First-principles data

Crystal, Space group, System, Theory, Remark, Result
rhombohedral BaSrNiGe, R3m, -, r²SCAN+rVV10, -, elastic constant C11 51.8 GPa; elastic constant C12 23.0 GPa; elastic constant C13 5.7 GPa; elastic constant C33 33.7 GPa; elastic constant C44 2.5 GPa; elastic constant C14 0.9 GPa
rhombohedral YNiAl₄Ge₂, R-3m, -, r2SCAN, -, plasma frequency along the a axis 3.8 eV; ωp (E ∥ c) 2.7 eV
triclinic Cu₅GaO₄, P-1, -, r2SCAN, -, density 6.81 g cm⁻³; decomposition energy (negative if stable) 39 meV atom⁻¹; cohesive energy Ec 4.24 eV per atom; electronic DOS g(EF) 0.10 per eV per atom
tetragonal CaPtIn₆, P4/mmm, -, r2SCAN, -, elastic constant C11 87.7 GPa; elastic constant C12 37.1 GPa; elastic constant C13 49.1 GPa; elastic constant C33 89.9 GPa; elastic constant C44 21.6 GPa; elastic constant C66 22.0 GPa
orthorhombic Ag₂PSe₃, P2₁2₁2₁, "Vac_Ag center, site 4a at 0.23 0.29 0.37", r²SCAN with HSE06 band edges, "From another starting structure this defect rearranged the whole cell, so a lower form exists, its energies are upper limits, and its levels may be wrong", (0/-) defect level above the top of the valence band 0.11 eV; (0/-) defect level below the bottom of the conduction band 1.76 eV
orthorhombic perovskite LaTmO₃, -, "Zr_Tm center, in the growth that favours it most", r²SCAN with HSE06 band edges, -, "E_f(q = +1, EF = E_VBM) -4.45 eV; E_f(q = 0, EF = E_VBM) 0.81 eV; E_f(q = -1, EF = E_VBM) 6.31 eV; E_f(q = -2, EF = E_VBM) 11.82 eV; E_f(q = -3, EF = E_VBM) 17.51 eV"
P63mc CdSe(10-10) on Fm-3m ZrO2(111), -, -, r²SCAN+rVV10 with HSE06 band edges, -, valence band offset Ev(film) − Ev(substrate) 2.37 eV; conduction band offset Ec(film) − Ec(substrate) -1.16 eV
ferroelectric KH₂PO₄, -, at 300 K, r2SCAN, -, a-axis lattice thermal conductivity of a single 100 nm grain 1.8 W/m·K; κL ∥ c (within one 100 nm grain) 1.2 W/m·K